r2SCAN with HSE06 band edges gives Li at the Sr position (Li(Sr)) in orthorhombic SrSnO3 (Imma) (optimal growth conditions for forming the defect) (remark: The perfect crystal gains by a distortion that a defect or a carrier set off in another calculation, so it is probably unstable at 0 K, and these numbers are for the undistorted form) an energy of formation for net charge +2 with the electron chemical potential at the VBM of 1.91 eV, an energy of formation for net charge 0 with the electron chemical potential at the VBM of 2.47 eV and an energy of formation for net charge -1 with the electron chemical potential at the VBM of 3.44 eV.

r2SCAN+D4 predicts that orthorhombic ZrAsSe (011) (Immm) has a work function φ of 5.1 eV.

hybrid DFT (HSE06) predicts that rhombohedral BaSrTeS (R3m) has a theoretical minimum vertical gap between the valence and conduction bands of 2.87 eV, a theoretical Eg (with SOC) of 2.08 eV and a theoretical SOC-corrected minimum direct gap of 2.75 eV.

DFT (r2SCAN) gives tetragonal ScZrAg2 (P4mm) a reflectance trough wavelength of 740 nm and a minimum reflectance of the dip of 56 %.